DFT results

Ru2ZrSi (space group Fm-3m) by r2SCAN + spin-orbit coupling (remark: The undoped crystal's own electrons and holes change the coefficient by 10 μV/K or more up to 10¹⁹ per cm³ at 600 K and up to 10¹⁹ at 900 K, and the second set's often at heavier doping and lower temperature too. Those values hang on the gap, and on giving electrons and holes the same relaxation time. HSE06 gives these bands a gap of 0.89 eV) => thermopower of the undoped material at 300 K assuming DOS-proportional scattering 588 uV/K, thermopower of the undoped material at 600 K assuming DOS-proportional scattering 292 uV/K, thermopower of the undoped material at 900 K assuming DOS-proportional scattering 203 uV/K
Te3Se4 (space group C2/m) by r2SCAN + spin-orbit coupling (remark: The undoped crystal's own electrons and holes change the coefficient by 10 μV/K or more up to 10²¹ per cm³ at 300 K, up to 10²¹ at 600 K and up to 10²¹ at 900 K, and the second set's often at heavier doping and lower temperature too. Those values, of which some even have their sign reversed, hang on the overlap, and on giving electrons and holes the same relaxation time. r2SCAN can close a real gap. HSE06 gives these bands no gap) => thermopower of the undoped material at 300 K assuming DOS-proportional scattering -7 uV/K, thermopower of the undoped material at 600 K assuming DOS-proportional scattering -4 uV/K, thermopower of the undoped material at 900 K assuming DOS-proportional scattering -4 uV/K
yttrium cadmium germanide (Y2CdGe2) (space group P4/mbm) by HSE06 + spin-orbit coupling => thermopower of the undoped material at 300 K assuming DOS-proportional scattering -1 uV/K, thermopower of the undoped material at 600 K assuming DOS-proportional scattering 0 uV/K, thermopower of the undoped material at 900 K assuming DOS-proportional scattering 2 uV/K
Zn4TeSe3 (space group P-43m) by r2SCAN + spin-orbit coupling => thermopower of the undoped material at 900 K assuming DOS-proportional scattering -802 uV/K
CaZrN2 (space group R-3m) by HSE06 + spin-orbit coupling => thermopower of the undoped material at 900 K assuming DOS-proportional scattering -294 uV/K
gallium aluminum phosphide (GaAl4P5) (space group Imm2) by r2SCAN + spin-orbit coupling => thermopower of the undoped material at 900 K assuming DOS-proportional scattering -774 uV/K
Cu2GeO3 (space group Imm2) by r2SCAN + spin-orbit coupling (remark: The undoped crystal's own electrons and holes change the coefficient by 10 μV/K or more up to 10²⁰ per cm³ at 300 K, up to 10²¹ at 600 K and up to 10²¹ at 900 K, and the second set's often at heavier doping and lower temperature too. Those values, of which some even have their sign reversed, hang on the gap, and on giving electrons and holes the same relaxation time. r2SCAN can close a real gap. HSE06 gives these bands a gap of 1.30 eV) => thermopower of the undoped material at 300 K assuming DOS-proportional scattering -77 uV/K, thermopower of the undoped material at 600 K assuming DOS-proportional scattering -74 uV/K, thermopower of the undoped material at 900 K assuming DOS-proportional scattering -71 uV/K
barium strontium calcium telluride (Ba3Sr2CaTe6) (space group C2/m) by r2SCAN + spin-orbit coupling => thermopower of the undoped material at 900 K assuming DOS-proportional scattering -248 uV/K
MgIn2Se4 (magnesium indium selenide) (space group R-3m) by r2SCAN + spin-orbit coupling (remark: The undoped crystal's own electrons and holes change the coefficient by 10 μV/K or more up to 10¹⁹ per cm³ at 900 K, and the second set's often at heavier doping and lower temperature too. Those values, of which some even have their sign reversed, hang on the gap, and on giving electrons and holes the same relaxation time. r2SCAN usually makes a gap too narrow. HSE06 gives these bands a gap of 1.17 eV) => thermopower of the undoped material at 600 K assuming DOS-proportional scattering -620 uV/K, thermopower of the undoped material at 900 K assuming DOS-proportional scattering -404 uV/K
Hf2Se3S (space group P-3m1) by HSE06 + spin-orbit coupling => thermopower of the undoped material at 600 K assuming DOS-proportional scattering 451 uV/K, thermopower of the undoped material at 900 K assuming DOS-proportional scattering 304 uV/K
Hf2Se3S3 (space group Pm) by HSE06 + spin-orbit coupling => thermopower of the undoped material at 600 K assuming DOS-proportional scattering 558 uV/K, thermopower of the undoped material at 900 K assuming DOS-proportional scattering 336 uV/K
barium magnesium germanide (BaMgGe) (space group P4/nmm) by r2SCAN + spin-orbit coupling (remark: The undoped crystal's own electrons and holes change the coefficient by 10 μV/K or more up to 10²⁰ per cm³ at 300 K, up to 10²⁰ at 600 K and up to 10²¹ at 900 K, and the second set's often at heavier doping and lower temperature too. Those values hang on the overlap, and on giving electrons and holes the same relaxation time. r2SCAN can close a real gap. HSE06 gives these bands no gap) => thermopower of the undoped material at 300 K assuming DOS-proportional scattering 7 uV/K, thermopower of the undoped material at 600 K assuming DOS-proportional scattering 4 uV/K, thermopower of the undoped material at 900 K assuming DOS-proportional scattering 0 uV/K
barium sulfide (Ba2S3) (space group I41md) by r2SCAN + spin-orbit coupling => thermopower of the undoped material at 900 K assuming DOS-proportional scattering -512 uV/K
Ba2SrBi2 intermetallic (space group Cmc21) by HSE06 + spin-orbit coupling => thermopower of the undoped material at 600 K assuming DOS-proportional scattering -578 uV/K, thermopower of the undoped material at 900 K assuming DOS-proportional scattering -438 uV/K
pyrargyrite silver orthothioantimonite (space group R3c) by r2SCAN + spin-orbit coupling (remark: The undoped crystal's own electrons and holes change the coefficient by 10 μV/K or more up to 10¹⁸ per cm³ at 900 K, and the second set's often at heavier doping and lower temperature too. Those values hang on the gap, and on giving electrons and holes the same relaxation time. r2SCAN usually makes a gap too narrow. HSE06 gives these bands a gap of 1.44 eV) => thermopower of the undoped material at 600 K assuming DOS-proportional scattering 515 uV/K, thermopower of the undoped material at 900 K assuming DOS-proportional scattering 402 uV/K
platinum germanide (Pt3Ge) (space group I4/mcm) by HSE06 + spin-orbit coupling => thermopower of the undoped material at 300 K assuming DOS-proportional scattering -56 uV/K, thermopower of the undoped material at 600 K assuming DOS-proportional scattering -49 uV/K, thermopower of the undoped material at 900 K assuming DOS-proportional scattering -43 uV/K